First-principles data

Formula & Symmetry & Theory & Result \\
\hline
LiPd2Sb & No. 225 & DFT (PBE) & unit cell volume (16 atoms) 258.3 Å³; volume per atom 16.15 Å³ \\
Y2Ir6B & No. 225 & HSE06 hybrid DFT & volume of the conventional unit cell (Z = 4) 544.3 Å³; volume per atom 15.12 Å³ \\
antiperovskite Y3SnC & - & PET-OMat-S (machine-learned potential) & unit cell volume 116.7 Å³; number of atoms in the cell 5 \\
TiNbSn2As2 & P4mm & HSE06 hybrid DFT & volume of the unit cell (6 atoms) 117.4 Å³ \\